Simulation summary

Compound & Functional & Unit-cell parameter a [Å] & measured \\
\hline
rock-salt lithium bromide & rev-vdW-DF2 & 5.460 & a = 5.49 Å (NaCl structure, x-ray diffraction) \\